DFT results

AlN (aluminum nitride) in R3m, No. 160
functional: r²SCAN
per-axis rms displacement of Al atoms from equilibrium at 298 K: 0.055 Å
per-axis rms displacement of N atoms from equilibrium at 298 K: 0.058 Å

Ca3Al2O6 (tricalcium aluminate) in I4/mmm, No. 139, magnesium on the aluminum site, in the growth limit that most favours this defect
functional: r2SCAN with HSE06 band edges
remark: further charges may be stable
defect formation energy E^f for a mid-gap Fermi level: -0.28 eV

Ta14WRu in Cmmm, No. 65
functional: r²SCAN
density of states at the Fermi energy: 0.93 per eV per atom

a-Hf16.67O66.67Si16.67, cadmium on the silicon site, average over sites
functional: HSE06
remark: this method missed its lab check; a learned potential made the glass
vertical CTL (-1 → -2) vs. VBM: 4.01 eV
vertical trap depth below the conduction band edge for q = -1 → -2: 1.92 eV
vertical CTL (-2 → -1) vs. VBM: 0.79 eV
vertical trap depth below the conduction band edge for q = -2 → -1: 5.15 eV

Sr3Au3In8 in Immm, No. 71
functional: r²SCAN
density of states at the Fermi energy: 0.36 per eV per atom

TiCo3Ga4 in P4/mmm, No. 123
functional: PBEsol
lowest ω_opt(Γ) (< 0 if imaginary): 91.92 1/cm

SrCaSn in F-43m, No. 216
functional: r²SCAN
Ca–Sn nearest-neighbor distance: 3.37 Å
Sr–Sn nearest-neighbor distance: 3.37 Å

MnCo5Al4(001) surface in P4/mmm, No. 123, Al termination above Co
functional: r²SCAN
WF: 3.7 eV

CdO (cadmium oxide) in R3m, No. 160, conduction-band electrons
functional: r2SCAN + SOC
remark: The undoped crystal's own electrons and holes change the coefficient by 10 μV/K or more up to 10¹⁸ per cm³ at 300 K, up to 10¹⁸ at 600 K and up to 10¹⁹ at 900 K, and the second set's often at heavier doping and lower temperature too. Those values hang on the gap, and on giving electrons and holes the same relaxation time. r2SCAN usually makes a gap too narrow. HSE06 gives these bands a gap of 1.05 eV
peak thermoelectric power factor per relaxation time at room temperature: 0.76 ×10¹⁰ W/(m K² s)
peak thermoelectric power factor per relaxation time at 900 K: 5.7 ×10¹⁰ W/(m K² s)

Hf3TeCl7 in Cm, No. 8
functional: r2SCAN+rVV10 shifted to the HSE06 gap
calculated onset energy in excess of the band gap Eg: 0.22 eV
direct absorption edge (α = 10 μm⁻¹): 2.85 eV
direct-transition absorption coefficient α(589 nm): 1.5 per μm
ideal solar cell efficiency η (thickness L = 0.5 μm, direct absorption): 20.9 %

SiSe2 in I4/mcm, As on Se's site
functional: r2SCAN+rVV10 with HSE06 band edges
zero-phonon line energy E_ZPL for capture of a hole by the defect with charge -1: 1.56 eV
lattice relaxation energy for hole capture by the -1 charge state: 0.30 eV
avg. phonon energy (h⁺ capture at q = -1): 45 meV
crossing-point barrier for nonradiative multiphonon hole capture by the center in charge state -1: 1.35 eV
photoluminescence peak energy for radiative recombination of a valence-band hole with the defect in charge state -1: 1.27 eV
photoluminescence linewidth at room temperature for recombination of a valence-band hole with the defect in charge state -1: 0.33 eV

C16H14CdN2O6 in C2/c, No. 15
functional: r2SCAN+rVV10
volume: 9 A^3/atom

a-Ta2O5-BaO-GeO2 (24.2 mol% BaO and 14.5 mol% GeO2, balance Ta2O5)
functional: r²SCAN
remark: a learned potential made the glass
static relative permittivity: 16.655

C4H13N3NiO6V2 in P-1, No. 2
functional: r2SCAN+rVV10
magnetic moment: 0.1 μB/atom

NaSr2CrF8 in P21/c, No. 14
functional: r2SCAN+U
shear modulus μ: 27.1 GPa
Young's modulus: 69.7 GPa
Poisson's ratio ν: 0.29
density ρ: 4.03 g cm⁻³
modulus of hydrostatic compression: 51.7 GPa
AU: 1.1

Ca3Fe2Cu2As4 in P2/c, No. 13
functional: r²SCAN
remark: metallic, and in good metals electrons carry most of the heat
ratio of bulk modulus to shear modulus: 1.60
vl: 5.09 km/s
transverse acoustic velocity: 2.98 km/s
average acoustic velocity: 3.30 km/s
θ_Debye: 363 K
minimum lattice thermal conductivity: 0.84 W/m·K